Compound; Symmetry; Method; Cell volume per atom [Å3/atom]
CdSb₄Te₇; #164; optB86b-vdW; 32
Sb₂InP₃; #187; PBEsol; 26